DFT results

PdAsTe in P213 was studied in r²SCAN (remark: metallic, and in good metals electrons carry most of the heat), where its ratio of bulk to shear moduli (K/G) equals 2.44, its longitudinal elastic wave velocity (v_l) equals 4.31 km/s, its sound velocity v_T (shear mode) equals 2.22 km/s, its average acoustic velocity equals 2.49 km/s, its θ_D equals 266 K and its amorphous limit of the lattice thermal conductivity equals 0.63 W/m-K.
Within r²SCAN, Na2Mg5(PO4)4 in P-1 is found to have a ratio of bulk to shear moduli (K/G) of 1.56, a longitudinal elastic wave velocity (v_l) of 7.33 km/s, a sound velocity v_T (shear mode) of 4.31 km/s, an average acoustic velocity of 4.78 km/s, a θ_D of 636 K and an amorphous limit of the lattice thermal conductivity of 1.8 W/m-K.
YMg2Pd4Zn in R-3m was studied in r²SCAN (remark: metallic, and in good metals electrons carry most of the heat), where its ratio of bulk to shear moduli (K/G) equals 5.82, its longitudinal elastic wave velocity (v_l) equals 4.01 km/s, its sound velocity v_T (shear mode) equals 1.50 km/s, its average acoustic velocity equals 1.70 km/s, its θ_D equals 197 K and its amorphous limit of the lattice thermal conductivity equals 0.59 W/m-K.
ZnFeGaO4 in Imma was studied in r2SCAN+U, where its ratio of bulk to shear moduli (K/G) equals 2.36, its longitudinal elastic wave velocity (v_l) equals 7.21 km/s, its sound velocity v_T (shear mode) equals 3.75 km/s, its average acoustic velocity equals 4.20 km/s, its θ_D equals 570 K and its amorphous limit of the lattice thermal conductivity equals 1.7 W/m-K.
Within r2SCAN+rVV10, C11H11N3O4 in P-1 is found to have a ratio of bulk to shear moduli (K/G) of 2.05, a longitudinal elastic wave velocity (v_l) of 4.21 km/s, a sound velocity v_T (shear mode) of 2.29 km/s, an average acoustic velocity of 2.55 km/s, a θ_D of 371 K and an amorphous limit of the lattice thermal conductivity of 1.2 W/m-K.
Within r²SCAN, ZrNbMn in Imma (remark: metallic, and in good metals electrons carry most of the heat) is found to have a ratio of bulk to shear moduli (K/G) of 2.00, a longitudinal elastic wave velocity (v_l) of 5.15 km/s, a sound velocity v_T (shear mode) of 2.82 km/s, an average acoustic velocity of 3.15 km/s, a θ_D of 356 K and an amorphous limit of the lattice thermal conductivity of 0.87 W/m-K.
Within r²SCAN, ZrTeO5 in C2/c is found to have a ratio of bulk to shear moduli (K/G) of 1.88, a longitudinal elastic wave velocity (v_l) of 7.90 km/s, a sound velocity v_T (shear mode) of 4.41 km/s, an average acoustic velocity of 4.90 km/s, a θ_D of 627 K and an amorphous limit of the lattice thermal conductivity of 1.7 W/m-K.
Within r²SCAN, Zr5Ru4In in P4/mmm (remark: metallic, and in good metals electrons carry most of the heat) is found to have a ratio of bulk to shear moduli (K/G) of 2.23, a longitudinal elastic wave velocity (v_l) of 5.26 km/s, a sound velocity v_T (shear mode) of 2.79 km/s, an average acoustic velocity of 3.12 km/s, a θ_D of 352 K and an amorphous limit of the lattice thermal conductivity of 0.87 W/m-K.
Sr2Ru2Si2C in C2/m was studied in r²SCAN (remark: metallic, and in good metals electrons carry most of the heat), where its ratio of bulk to shear moduli (K/G) equals 1.54, its longitudinal elastic wave velocity (v_l) equals 4.99 km/s, its sound velocity v_T (shear mode) equals 2.94 km/s, its average acoustic velocity equals 3.26 km/s, its θ_D equals 358 K and its amorphous limit of the lattice thermal conductivity equals 0.82 W/m-K.
Y3Ag2In3 in P-62m was studied in r²SCAN (remark: metallic, and in good metals electrons carry most of the heat), where its ratio of bulk to shear moduli (K/G) equals 2.16, its longitudinal elastic wave velocity (v_l) equals 3.99 km/s, its sound velocity v_T (shear mode) equals 2.13 km/s, its average acoustic velocity equals 2.38 km/s, its θ_D equals 244 K and its amorphous limit of the lattice thermal conductivity equals 0.54 W/m-K.
Within r²SCAN, SrCaNi4Sn2 in P-6m2 (remark: metallic, and in good metals electrons carry most of the heat) is found to have a ratio of bulk to shear moduli (K/G) of 2.12, a longitudinal elastic wave velocity (v_l) of 4.31 km/s, a sound velocity v_T (shear mode) of 2.32 km/s, an average acoustic velocity of 2.59 km/s, a θ_D of 281 K and an amorphous limit of the lattice thermal conductivity of 0.66 W/m-K.
TiNbSbO6 in P-1 was studied in r²SCAN, where its ratio of bulk to shear moduli (K/G) equals 1.82, its longitudinal elastic wave velocity (v_l) equals 6.07 km/s, its sound velocity v_T (shear mode) equals 3.42 km/s, its average acoustic velocity equals 3.80 km/s, its θ_D equals 490 K and its amorphous limit of the lattice thermal conductivity equals 1.3 W/m-K.